Simulation summary

At the r²SCAN level, Zr3Co2Pd2Sn3 (space group I-4m2) shows a bulk modulus of 134 GPa.